With r2SCAN+rVV10, we obtain for Y<sub>5</sub>Bi<sub>4</sub>Te (Immm) a Fermi-level DOS projected onto Y 4d orbitals (per eV per Y atom) of 0.38, a Fermi-level DOS projected onto Bi 6s orbitals (per eV per Bi atom) of 0.002, a Fermi-level DOS projected onto Bi 6p orbitals (per eV per Bi atom) of 0.074, a Fermi-level DOS projected onto Te 5s orbitals (per eV per Te atom) of 0.002 and a Fermi-level DOS projected onto Te 5p orbitals (per eV per Te atom) of 0.039.
With r²SCAN, we obtain for Sc<sub>3</sub>RhIn<sub>3</sub>Sn<sub>2</sub> (P-62m) a Fermi-level DOS projected onto Sc 3d orbitals (per eV per Sc atom) of 0.65, a Fermi-level DOS projected onto Rh 4d orbitals (per eV per Rh atom) of 0.22, a Fermi-level DOS projected onto In 5s orbitals (per eV per In atom) of 0.018, a Fermi-level DOS projected onto In 5p orbitals (per eV per In atom) of 0.14, a Fermi-level DOS projected onto Sn 5s orbitals (per eV per Sn atom) of 0.012 and a Fermi-level DOS projected onto Sn 5p orbitals (per eV per Sn atom) of 0.080.
With r²SCAN, we obtain for ScAg<sub>2</sub>Ga (F-43m) a Fermi-level DOS projected onto Sc 3d orbitals (per eV per Sc atom) of 0.90, a Fermi-level DOS projected onto Ag 4d orbitals (per eV per Ag atom) of 0.078, a Fermi-level DOS projected onto Ga 4s orbitals (per eV per Ga atom) of 0.020 and a Fermi-level DOS projected onto Ga 4p orbitals (per eV per Ga atom) of 0.44.
Calculations on Zn<sub>5</sub>Ga (P-62m) with r²SCAN yield a Fermi-level DOS projected onto Zn 3d orbitals (per eV per Zn atom) of 0.007, a Fermi-level DOS projected onto Ga 4s orbitals (per eV per Ga atom) of 0.098 and a Fermi-level DOS projected onto Ga 4p orbitals (per eV per Ga atom) of 0.26.
With r²SCAN, we obtain for La6CoIrIn2 (I4/mmm) a Fermi-level DOS projected onto La 5d orbitals (per eV per La atom) of 0.81, a Fermi-level DOS projected onto La 4f orbitals (per eV per La atom) of 0.12, a Fermi-level DOS projected onto Co 3d orbitals (per eV per Co atom) of 0.22, a Fermi-level DOS projected onto Ir 5d orbitals (per eV per Ir atom) of 0.22, a Fermi-level DOS projected onto In 5s orbitals (per eV per In atom) of 0.014 and a Fermi-level DOS projected onto In 5p orbitals (per eV per In atom) of 1.44.
With r²SCAN, we obtain for La<sub>3</sub>Ir<sub>2</sub>PdSn<sub>3</sub> (P-62m) a Fermi-level DOS projected onto La 5d orbitals (per eV per La atom) of 0.42, a Fermi-level DOS projected onto La 4f orbitals (per eV per La atom) of 0.065, a Fermi-level DOS projected onto Ir 5d orbitals (per eV per Ir atom) of 0.41, a Fermi-level DOS projected onto Pd 4d orbitals (per eV per Pd atom) of 0.10, a Fermi-level DOS projected onto Sn 5s orbitals (per eV per Sn atom) of 0.021 and a Fermi-level DOS projected onto Sn 5p orbitals (per eV per Sn atom) of 0.30.
Calculations on V<sub>2</sub>InC (R-3m) with r²SCAN yield a Fermi-level DOS projected onto V 3d orbitals (per eV per V atom) of 0.94, a Fermi-level DOS projected onto In 5s orbitals (per eV per In atom) of 0.045, a Fermi-level DOS projected onto In 5p orbitals (per eV per In atom) of 0.14 and a Fermi-level DOS projected onto C 2p orbitals (per eV per C atom) of 0.054.
With r²SCAN, we obtain for Sr2In3 (Fdd2) a Fermi-level DOS projected onto Sr 4d orbitals (per eV per Sr atom) of 0.40, a Fermi-level DOS projected onto In 5s orbitals (per eV per In atom) of 0.032 and a Fermi-level DOS projected onto In 5p orbitals (per eV per In atom) of 0.40.
Calculations on ZrNiCd (Cmcm) with r²SCAN yield a Fermi-level DOS projected onto Zr 4d orbitals (per eV per Zr atom) of 0.57, a Fermi-level DOS projected onto Ni 3d orbitals (per eV per Ni atom) of 0.23 and a Fermi-level DOS projected onto Cd 4d orbitals (per eV per Cd atom) of 0.005.
With r²SCAN, we obtain for In<sub>5</sub>Se (C2/m) a Fermi-level DOS projected onto In 5s orbitals (per eV per In atom) of 0.085, a Fermi-level DOS projected onto In 5p orbitals (per eV per In atom) of 0.28 and a Fermi-level DOS projected onto Se 4p orbitals (per eV per Se atom) of 0.16.
Calculations on SrMgZn2In2 (P-3m1) with r²SCAN yield a Fermi-level DOS projected onto Sr 4d orbitals (per eV per Sr atom) of 0.55, a Fermi-level DOS projected onto Zn 3d orbitals (per eV per Zn atom) of 0.008, a Fermi-level DOS projected onto In 5s orbitals (per eV per In atom) of 0.025 and a Fermi-level DOS projected onto In 5p orbitals (per eV per In atom) of 0.47.
With r²SCAN, we obtain for Ti<sub>5</sub>Nb<sub>2</sub>Mo<sub>4</sub> (P-1) a Fermi-level DOS projected onto Ti 3d orbitals (per eV per Ti atom) of 1.42, a Fermi-level DOS projected onto Nb 4d orbitals (per eV per Nb atom) of 0.87 and a Fermi-level DOS projected onto Mo 4d orbitals (per eV per Mo atom) of 0.68.
Calculations on NbCo<sub>6</sub>Al<sub>5</sub> (Cmmm) with r²SCAN yield a Fermi-level DOS projected onto Nb 4d orbitals (per eV per Nb atom) of 0.54, a Fermi-level DOS projected onto Co 3d orbitals (per eV per Co atom) of 0.38 and a Fermi-level DOS projected onto Al 3p orbitals (per eV per Al atom) of 0.15.
With r²SCAN, we obtain for Ba<sub>2</sub>Pt<sub>8</sub>P (Amm2) a Fermi-level DOS projected onto Ba 5d orbitals (per eV per Ba atom) of 0.12, a Fermi-level DOS projected onto Pt 5d orbitals (per eV per Pt atom) of 0.38 and a Fermi-level DOS projected onto P 3p orbitals (per eV per P atom) of 0.21.
With r²SCAN, we obtain for Pd<sub>2</sub>HfGa (Pmmn) a Fermi-level DOS projected onto Pd 4d orbitals (per eV per Pd atom) of 0.39, a Fermi-level DOS projected onto Hf 5d orbitals (per eV per Hf atom) of 0.76, a Fermi-level DOS projected onto Ga 4s orbitals (per eV per Ga atom) of 0.039 and a Fermi-level DOS projected onto Ga 4p orbitals (per eV per Ga atom) of 0.58.
With r2SCAN+rVV10, we obtain for SrCoSb<sub>2</sub> (P2<sub>1</sub>/m) a Fermi-level DOS projected onto Sr 4d orbitals (per eV per Sr atom) of 0.27, a Fermi-level DOS projected onto Co 3d orbitals (per eV per Co atom) of 0.55, a Fermi-level DOS projected onto Sb 5s orbitals (per eV per Sb atom) of 0.007 and a Fermi-level DOS projected onto Sb 5p orbitals (per eV per Sb atom) of 0.25.
Calculations on MgCo<sub>4</sub>Ge<sub>6</sub> (I-42m) with r²SCAN yield a Fermi-level DOS projected onto Co 3d orbitals (per eV per Co atom) of 0.43, a Fermi-level DOS projected onto Ge 4s orbitals (per eV per Ge atom) of 0.021 and a Fermi-level DOS projected onto Ge 4p orbitals (per eV per Ge atom) of 0.14.
With r²SCAN, we obtain for V3Mo (Fm-3m) a Fermi-level DOS projected onto V 3d orbitals (per eV per V atom) of 1.30 and a Fermi-level DOS projected onto Mo 4d orbitals (per eV per Mo atom) of 0.57.
Calculations on BaCu4F12 (Im-3m) with r²SCAN yield a Fermi-level DOS projected onto Ba 5d orbitals (per eV per Ba atom) of 0.001, a Fermi-level DOS projected onto Cu 3d orbitals (per eV per Cu atom) of 0.28 and a Fermi-level DOS projected onto F 2p orbitals (per eV per F atom) of 0.040.
With r²SCAN, we obtain for Y<sub>3</sub>CBiN (P-3m1) a Fermi-level DOS projected onto Y 4d orbitals (per eV per Y atom) of 0.28, a Fermi-level DOS projected onto C 2p orbitals (per eV per C atom) of 0.46, a Fermi-level DOS projected onto Bi 6s orbitals (per eV per Bi atom) of 0.017, a Fermi-level DOS projected onto Bi 6p orbitals (per eV per Bi atom) of 0.43 and a Fermi-level DOS projected onto N 2p orbitals (per eV per N atom) of 0.039.
Calculations on Sr<sub>2</sub>PtCu<sub>3</sub>As<sub>4</sub> (P-4m2) with r²SCAN yield a Fermi-level DOS projected onto Sr 4d orbitals (per eV per Sr atom) of 0.22, a Fermi-level DOS projected onto Pt 5d orbitals (per eV per Pt atom) of 0.56, a Fermi-level DOS projected onto Cu 3d orbitals (per eV per Cu atom) of 0.18, a Fermi-level DOS projected onto As 4s orbitals (per eV per As atom) of 0.033 and a Fermi-level DOS projected onto As 4p orbitals (per eV per As atom) of 0.51.
Calculations on BaCoIn4 (Pmma) with r²SCAN yield a Fermi-level DOS projected onto Ba 5d orbitals (per eV per Ba atom) of 0.27, a Fermi-level DOS projected onto Co 3d orbitals (per eV per Co atom) of 0.86, a Fermi-level DOS projected onto In 5s orbitals (per eV per In atom) of 0.032 and a Fermi-level DOS projected onto In 5p orbitals (per eV per In atom) of 0.25.
Calculations on Ti<sub>3</sub>Ni<sub>2</sub>Pd<sub>2</sub>As<sub>4</sub> (Pm) with r²SCAN yield a Fermi-level DOS projected onto Ti 3d orbitals (per eV per Ti atom) of 0.34, a Fermi-level DOS projected onto Ni 3d orbitals (per eV per Ni atom) of 0.15, a Fermi-level DOS projected onto Pd 4d orbitals (per eV per Pd atom) of 0.080, a Fermi-level DOS projected onto As 4s orbitals (per eV per As atom) of 0.003 and a Fermi-level DOS projected onto As 4p orbitals (per eV per As atom) of 0.063.
With r²SCAN, we obtain for TaNb<sub>6</sub>W<sub>3</sub> (P2<sub>1</sub>/m) a Fermi-level DOS projected onto Ta 5d orbitals (per eV per Ta atom) of 1.00, a Fermi-level DOS projected onto Nb 4d orbitals (per eV per Nb atom) of 0.83 and a Fermi-level DOS projected onto W 5d orbitals (per eV per W atom) of 0.70.
With r²SCAN, we obtain for Y<sub>3</sub>Rh<sub>3</sub>Ga (Cmcm) a Fermi-level DOS projected onto Y 4d orbitals (per eV per Y atom) of 0.59, a Fermi-level DOS projected onto Rh 4d orbitals (per eV per Rh atom) of 0.34, a Fermi-level DOS projected onto Ga 4s orbitals (per eV per Ga atom) of 0.048 and a Fermi-level DOS projected onto Ga 4p orbitals (per eV per Ga atom) of 0.34.
Calculations on La<sub>6</sub>Bi<sub>2</sub>Te<sub>3</sub>S (C2/m) with r2SCAN+rVV10 yield a Fermi-level DOS projected onto S 3p orbitals (per eV per S atom) of 0.026.
Calculations on Ca<sub>2</sub>Rh<sub>2</sub>Ge (Fdd2) with r²SCAN yield a Fermi-level DOS projected onto Ca 3d orbitals (per eV per Ca atom) of 0.18, a Fermi-level DOS projected onto Rh 4d orbitals (per eV per Rh atom) of 0.38, a Fermi-level DOS projected onto Ge 4s orbitals (per eV per Ge atom) of 0.037 and a Fermi-level DOS projected onto Ge 4p orbitals (per eV per Ge atom) of 0.46.
With r²SCAN, we obtain for NiRhZnGa (F-43m) a Fermi-level DOS projected onto Ni 3d orbitals (per eV per Ni atom) of 0.74, a Fermi-level DOS projected onto Rh 4d orbitals (per eV per Rh atom) of 0.64, a Fermi-level DOS projected onto Zn 3d orbitals (per eV per Zn atom) of 0.010, a Fermi-level DOS projected onto Ga 4s orbitals (per eV per Ga atom) of 0.030 and a Fermi-level DOS projected onto Ga 4p orbitals (per eV per Ga atom) of 0.39.
Calculations on Ta<sub>3</sub>Al<sub>2</sub>C (P4<sub>1</sub>32) with r²SCAN yield a Fermi-level DOS projected onto Ta 5d orbitals (per eV per Ta atom) of 0.44, a Fermi-level DOS projected onto Al 3p orbitals (per eV per Al atom) of 0.086 and a Fermi-level DOS projected onto C 2p orbitals (per eV per C atom) of 0.068.
Calculations on Mg<sub>6</sub>Ag<sub>5</sub>Zn (P2/m) with r²SCAN yield a Fermi-level DOS projected onto Ag 4d orbitals (per eV per Ag atom) of 0.023 and a Fermi-level DOS projected onto Zn 3d orbitals (per eV per Zn atom) of 0.003.
With r²SCAN, we obtain for MgNi<sub>4</sub>Sn<sub>5</sub> (C2/m) a Fermi-level DOS projected onto Ni 3d orbitals (per eV per Ni atom) of 0.40, a Fermi-level DOS projected onto Sn 5s orbitals (per eV per Sn atom) of 0.11 and a Fermi-level DOS projected onto Sn 5p orbitals (per eV per Sn atom) of 0.23.
With r²SCAN, we obtain for ScRu<sub>6</sub>Ge<sub>6</sub> (P6/mmm) a Fermi-level DOS projected onto Sc 3d orbitals (per eV per Sc atom) of 0.53, a Fermi-level DOS projected onto Ru 4d orbitals (per eV per Ru atom) of 0.72, a Fermi-level DOS projected onto Ge 4s orbitals (per eV per Ge atom) of 0.025 and a Fermi-level DOS projected onto Ge 4p orbitals (per eV per Ge atom) of 0.15.